When hexagonal IrRhMg4Si2 in P-6m2 is calculated with r²SCAN, the DOS(EF) (with SOC) is 0.19 per eV per atom and the cohesive energy with SOC is 4.08 eV per atom.

When cubic SnPtNb6 in Pm-3 is calculated with r²SCAN, the N(EF) is 1.33 per eV per atom.

When CsAg in Fm-3m is calculated with a fit to the RPA's screening (on r2SCAN's bands), the reciprocal screening length is 0.95 Å⁻¹.

When TaN (10-10) [P-62m] on a Ba3V2O8 (0001) substrate is calculated with r2SCAN+rVV10, the shortest interatomic distance across the interface is 2.03 angstrom and the interface dipole is 3.19 eV.

When tetragonal GaPd2Sc in P4/mmm is calculated with HSE12, the electronic density of states near the Fermi level (within about 0.2 eV) is 0.338 states/eV per atom and the mean magnitude of the group velocity on the Fermi surface is 7.383 10⁵ m/s.

We ran r²SCAN on orthorhombic Zn2IrBa in Cmcm and found that its PDOS(EF) of barium 5d orbitals per eV per atom of Ba is 0.92, its PDOS(EF) of iridium 5d orbitals per eV per atom of Ir is 0.66 and its PDOS(EF) of zinc 3d orbitals per eV per atom of Zn is 0.017.

We ran r²SCAN on tetragonal Ni4LaAs2 in P42/mnm and found that its bulk modulus is 142 GPa.

We ran r²SCAN on tetragonal Al2SiS in I-42d and found that its average electronic part of the relative permittivity is 8.694 and its mean long-wavelength refractive index is 2.949.